Simulation summary

r²SCAN + spin-orbit coupling predicts that Al2MnNb6 (No. 189) has a magnetocrystalline anisotropy coefficient of -0.18 MJ/m³ and a magnetocrystalline anisotropy energy of -0.18 meV per magnetic atom.
r²SCAN+rVV10 predicts that C10H12F6O6 (P21/c) has a conduction-band effective mass of 5.30 m₀.
r²SCAN predicts that GaSi3Ti2 (No. 38) has a bulk resistivity times mean free path along the axis where the product is largest of 29.5 ×10⁻¹⁶ Ω m².
r²SCAN+rVV10 with HSE06 band edges gives TbAs(100) (Fm-3m) on Bi2Al4O9(100) (Pbam) (remark: this method failed a lab check: a barrier's change between two metals on one substrate; 4f levels left out) a ΦBn of 2.11 eV and a ΦBp of 1.75 eV.
r²SCAN gives the (10-11) face of C3Fe7 (No. 186) (top layer 3 Fe, then Fe2C2) a work function of 4.1 eV.
r²SCAN gives F7Rb3Ti (No. 127) a distance to the convex hull of 7 meV per atom, an energy of cohesion of 4.60 eV/atom and a ρ_calc of 3.74 g/cm³. In the lab, F7Rb3Ti (phase not stated) shows a density of 3.63 g/cm³.
HSE predicts that AmFrSe2 (No. 166) has a calculated bandgap energy of 1.0 eV.
r²SCAN + spin-orbit coupling gives holes in BaCu2F2Se2Sr (No. 99) a maximum PF/τ at 300 K of 11 ×10¹⁰ W/(m K² s), a maximum PF/τ at 600 K of 25 ×10¹⁰ W/(m K² s) and a maximum PF/τ at 900 K of 35 ×10¹⁰ W/(m K² s).